Simulation summary

## Y2RuIr3Si4 (P-4m2)
r2SCAN results
remark: metallic, and in good metals electrons carry most of the heat
Pugh's ratio B/G: 3.22
P-wave velocity V_P: 5.24 km/s
transverse sound velocity: 2.46 km/s
average sound speed v_avg: 2.77 km/s
Debye temperature θ_D: 323 K
minimum lattice thermal conductivity: 0.87 W/mK

## La4Ir2Zn (Cm)
r2SCAN results
density of states at the Fermi level with spin-orbit coupling: 0.74 per eV per atom
cohesive energy including spin-orbit coupling: 4.82 eV per atom